Computed values

1. MgRu₂P (#63): r2SCAN, quasi-harmonic to first order, at constant pressure, with the electrons' part, if any C_p(300 K) from r2SCAN 89.6 J/(mol K)
2. Ca₂InRuO₆ (#14): r2SCAN vibrational entropy S_vib at T = 50 K 9 J/(mol K), vibrational entropy S_vib at T = 100 K 44 J/(mol K), vibrational entropy S_vib at T = 200 K 128 J/(mol K), vibrational entropy S_vib at T = 298 K 200 J/(mol K), vibrational entropy S_vib at T = 600 K 353 J/(mol K), vibrational entropy S_vib at T = 1000 K 475 J/(mol K)
3. La₂RuAgGa (#11): r2SCAN distance to the convex hull 93 meV/atom, E_coh per atom 4.37 eV/atom, N(E_F) 0.60 per eV per atom, Sommerfeld parameter γ from the bare DOS at E_F 7.05 mJ/(mol K²), ρ 7.49 g/cc
4. LiCuO₂ (#166): harmonic phonons (r2SCAN+U+rVV10, with PBEsol+U's Born charges) r2SCAN+U top-to-bottom frequency ratio of the first phonon gap (1 if gapless) 1, E_ZPE (r²SCAN+U) 68.3 meV/atom, S_vib (298 K, r2SCAN+U) 62.0 J/(mol K), phonon heat capacity at 298 K in the harmonic approximation (r2SCAN+U) 76.4 J/(mol K), r2SCAN+U+vdW harmonic vibrational specific heat per unit volume at T = 298 K 3.75 MJ/(m³·K)